DFT results

DFT (PBEsol) run on MoVO5 [P4/n, No. 85] (remark: doubtful: the cells may differ in a second way, such as a distortion that only some of them made, so their differences needn't come from the stated change; other calculations of this phase find no net moment) finished: total magnetic moment per formula unit = 0.62 μB